Computed values

| formula | space group | theory | mean distance from Zn to its 4 nearest neighbours [Å] | mean distance from Cd to its 4 nearest neighbours [Å] |
|---|---|---|---|---|
| ZnCdInPN4 | Pc | r2SCAN | 2.039 | 2.237 |